## HfV2F8 (C2/m)
r2SCAN+U results
phonon free energy at 50 K: 52 meV/atom
phonon free energy at 100 K: 50 meV/atom
phonon free energy at 200 K: 37 meV/atom
phonon free energy at 298 K: 17 meV/atom
phonon free energy at 600 K: -86 meV/atom
phonon free energy at 1000 K: -279 meV/atom

## TaCl3 (C2/m)
HSE06 hybrid DFT results
calculated VBM–CBM gap: 1.4 eV

## LiLaTiO4 (P4/nmm)
r2SCAN meta-GGA results
B_0: 129 GPa

## Ta5Ru6Rh (Immm)
r2SCAN meta-GGA results
B_0: 274 GPa